We ran r2SCAN on Rh2S3 in R-3c and found that its root-mean-square displacement of rhodium along the c axis at 298 K is 0.060 Å, its u_rms of Rh perpendicular to c at 298 K is 0.057 Å, its root-mean-square displacement of sulfur along the c axis at 298 K is 0.067 Å and its u_rms of S perpendicular to c at 298 K is 0.062 Å.
When Na5Tm4Si4O16F in I-4 is calculated with r2SCAN, the root-mean-square displacement of oxygen along the c axis at 298 K is 0.087 Å, the u_rms of O perpendicular to c at 298 K is 0.085 Å, the root-mean-square displacement of fluorine along the c axis at 298 K is 0.108 Å and the u_rms of F perpendicular to c at 298 K is 0.092 Å.
When SrCr4Se8 in R-3m is calculated with r2SCAN+rVV10, the root-mean-square displacement of strontium along the c axis at 298 K is 0.101 Å, the u_rms of Sr perpendicular to c at 298 K is 0.140 Å, the root-mean-square displacement of chromium along the c axis at 298 K is 0.122 Å, the u_rms of Cr perpendicular to c at 298 K is 0.100 Å, the root-mean-square displacement of selenium along the c axis at 298 K is 0.119 Å and the u_rms of Se perpendicular to c at 298 K is 0.101 Å.
When MgSO4 in Pnma is calculated with r2SCAN, the rms displacement of O along the a axis at 298 K is 0.096 Å, the r.m.s. amplitude of vibration of oxygen parallel to the b axis at 298 K is 0.099 Å and the root-mean-square displacement of oxygen along the c axis at 298 K is 0.097 Å.
We ran r2SCAN on strontium indate (SrIn2O4) in Pnma and found that its rms displacement of O along the a axis at 298 K is 0.079 Å, its r.m.s. amplitude of vibration of oxygen parallel to the b axis at 298 K is 0.073 Å and its root-mean-square displacement of oxygen along the c axis at 298 K is 0.077 Å.
We ran r2SCAN on Ca3Ga2P4 in C2/c and found that its rms displacement of P along the a axis at 298 K is 0.087 Å, its r.m.s. amplitude of vibration of phosphorus parallel to the b axis at 298 K is 0.082 Å and its root-mean-square displacement of phosphorus along the c axis at 298 K is 0.100 Å.
When Mn3PSe8 in R-3m is calculated with r2SCAN+rVV10, the root-mean-square displacement of manganese along the c axis at 298 K is 0.122 Å, the u_rms of Mn perpendicular to c at 298 K is 0.080 Å, the root-mean-square displacement of phosphorus along the c axis at 298 K is 0.122 Å, the u_rms of P perpendicular to c at 298 K is 0.084 Å, the root-mean-square displacement of selenium along the c axis at 298 K is 0.117 Å and the u_rms of Se perpendicular to c at 298 K is 0.092 Å.
We ran r2SCAN on K2Sn2Si2O7 in P-3m1 and found that its root-mean-square displacement of potassium along the c axis at 298 K is 0.121 Å, its u_rms of K perpendicular to c at 298 K is 0.123 Å, its root-mean-square displacement of tin along the c axis at 298 K is 0.086 Å, its u_rms of Sn perpendicular to c at 298 K is 0.089 Å, its root-mean-square displacement of silicon along the c axis at 298 K is 0.088 Å and its u_rms of Si perpendicular to c at 298 K is 0.073 Å.
We ran r2SCAN on cesium arsenate (Cs3AsO4) in Pnma and found that its rms displacement of O along the a axis at 298 K is 0.159 Å, its r.m.s. amplitude of vibration of oxygen parallel to the b axis at 298 K is 0.171 Å and its root-mean-square displacement of oxygen along the c axis at 298 K is 0.178 Å.
When Ni2Si(P2O7)2 in C2/c is calculated with r2SCAN+U, the rms displacement of P along the a axis at 298 K is 0.068 Å, the r.m.s. amplitude of vibration of phosphorus parallel to the b axis at 298 K is 0.073 Å, the root-mean-square displacement of phosphorus along the c axis at 298 K is 0.069 Å, the rms displacement of O along the a axis at 298 K is 0.091 Å, the r.m.s. amplitude of vibration of oxygen parallel to the b axis at 298 K is 0.098 Å and the root-mean-square displacement of oxygen along the c axis at 298 K is 0.097 Å.
When KNa2AuO2 in Pnnm is calculated with r2SCAN, the rms displacement of Au along the a axis at 298 K is 0.098 Å, the r.m.s. amplitude of vibration of gold parallel to the b axis at 298 K is 0.115 Å, the root-mean-square displacement of gold along the c axis at 298 K is 0.101 Å, the rms displacement of O along the a axis at 298 K is 0.117 Å, the r.m.s. amplitude of vibration of oxygen parallel to the b axis at 298 K is 0.130 Å and the root-mean-square displacement of oxygen along the c axis at 298 K is 0.111 Å.
We ran r2SCAN on SrAlSiN3 in P2_1 and found that its rms displacement of Si along the a axis at 298 K is 0.052 Å, its r.m.s. amplitude of vibration of silicon parallel to the b axis at 298 K is 0.052 Å, its root-mean-square displacement of silicon along the c axis at 298 K is 0.054 Å, its rms displacement of N along the a axis at 298 K is 0.071 Å, its r.m.s. amplitude of vibration of nitrogen parallel to the b axis at 298 K is 0.065 Å and its root-mean-square displacement of nitrogen along the c axis at 298 K is 0.070 Å.
We ran r2SCAN+U on MnPdTeO6 in P-31c and found that its root-mean-square displacement of manganese along the c axis at 298 K is 0.077 Å, its u_rms of Mn perpendicular to c at 298 K is 0.080 Å, its root-mean-square displacement of palladium along the c axis at 298 K is 0.066 Å, its u_rms of Pd perpendicular to c at 298 K is 0.052 Å, its root-mean-square displacement of tellurium along the c axis at 298 K is 0.066 Å and its u_rms of Te perpendicular to c at 298 K is 0.053 Å.
We ran r2SCAN on Ag2Cr2TiS6 in P-31m and found that its root-mean-square displacement of sulfur along the c axis at 298 K is 0.112 Å and its u_rms of S perpendicular to c at 298 K is 0.092 Å.
When NaMo2(PO4)3 in C2 is calculated with r2SCAN+U, the rms displacement of Na along the a axis at 298 K is 0.165 Å, the r.m.s. amplitude of vibration of sodium parallel to the b axis at 298 K is 0.165 Å, the root-mean-square displacement of sodium along the c axis at 298 K is 0.122 Å, the rms displacement of Mo along the a axis at 298 K is 0.066 Å, the r.m.s. amplitude of vibration of molybdenum parallel to the b axis at 298 K is 0.066 Å and the root-mean-square displacement of molybdenum along the c axis at 298 K is 0.062 Å.
We ran r2SCAN on YCuSb2 in P4/nmm and found that its root-mean-square displacement of yttrium along the c axis at 298 K is 0.099 Å, its u_rms of Y perpendicular to c at 298 K is 0.090 Å, its root-mean-square displacement of copper along the c axis at 298 K is 0.114 Å, its u_rms of Cu perpendicular to c at 298 K is 0.155 Å, its root-mean-square displacement of antimony along the c axis at 298 K is 0.114 Å and its u_rms of Sb perpendicular to c at 298 K is 0.085 Å.
When Nd3NiGaS7 in P6_3 is calculated with r2SCAN, the root-mean-square displacement of sulfur along the c axis at 298 K is 0.092 Å and the u_rms of S perpendicular to c at 298 K is 0.093 Å.